Computed values

crystal & symmetry & functional & remark & result \\
\hline
Ba$_{2}$Se$_{3}$ & P-1 & DFT (PBEsol) & - & unit-cell volume (5 atoms) 163.4 Å³ \\
VMnTlCl$_{6}$ & P312 & DFT (r2SCAN) & - & unit-cell volume (Z = 1) 249.3 Å³ \\
AlB$_{3}$P$_{4}$ & Imm2 & GFN1-xTB (tight binding) & - & unit-cell volume (16 atoms) 300.7 Å³ \\
BiAg$_{6}$SbS$_{4}$Se$_{4}$ & P1 & DFT (r2SCAN) & - & unit-cell volume 417.1 Å³; number of atoms in the cell 16 \\
AlGa$_{4}$P$_{2}$As$_{3}$ & R3m & DFT (r2SCAN) & - & unit-cell volume (hexagonal axes) 653.0 Å³; number of atoms in the cell 30 \\
HfZrCa$_{2}$O$_{6}$ & P4/mmm & DFT (PBE) & - & unit-cell volume 140.4 Å³; number of formula units Z 1 \\
FeMnO$_{3}$ & R3c & CHGNet 0.3.0 (machine-learned potential) & not the ground state & unit-cell volume (hexagonal axes, 30 atoms) 324.3 Å³ \\
Si$_{7}$C & I-42m & hybrid DFT (HSE06) & - & unit-cell volume 272.4 Å³; number of atoms in the cell 16 \\
Al$_{8}$Ni$_{2}$Co$_{4}$RhPt & I4/mmm & MACE-MPA-0 (machine-learned potential) & - & unit-cell volume 393.1 Å³; number of atoms in the cell 32 \\
LiSbTe$_{2}$ & R3m & PET-OMat-S (machine-learned potential) & - & unit-cell volume (hexagonal axes) 444.5 Å³; number of formula units Z 3 \\
SnFCl & P4/nmm & PW91 & - & unit-cell volume (Z = 2) 120.2 Å³ \\
IrK$_{2}$Te$_{3}$O$_{12}$ & C2/m & DFT (r2SCAN) & - & unit-cell volume 514.1 Å³; number of atoms in the cell 36 \\